hexagonal TiNbSnC (P-6m2, No. 187) was studied in DFT (LDA), where its conventional cell volume (8 atoms) equals 118.0 Å³. Within DFT (r2SCAN), Ge2Si (Imma) is found to have a conventional cell volume of 261.7 Å³ and a number of atoms in the cell of 12. VOClBr (Imm2) was studied in vdW-DF-C09, where its conventional cell volume equals 150.7 Å³, its number of formula units Z equals 2 and its volume per atom equals 18.84 Å³. orthorhombic ZrV2C2 (Immm, No. 71) was studied in r2SCAN-L, where its conventional cell volume (Z = 2) equals 123.7 Å³. orthorhombic Dy2MnSi (Pmma, No. 51) was studied in DFT (r2SCAN), where its conventional cell volume (Z = 2) equals 181.8 Å³. rhombohedral RbK(IO3)2 (R3, No. 146) was studied in DFT (r2SCAN), where its conventional cell volume (hexagonal axes) equals 550.2 Å³ and its number of formula units Z equals 3. Within r2SCAN+rVV10, tetragonal Pd3Bi2AlCl2 (I-4m2, No. 119) is found to have a conventional cell volume of 348.5 Å³ and a number of formula units Z of 2. Within DFT-PBEsol, rhombohedral Ca3Pd2 (R-3, No. 148) is found to have a conventional cell volume (hexagonal axes) of 1125 Å³, a number of formula units Z of 9 and a volume per atom of 25.00 Å³.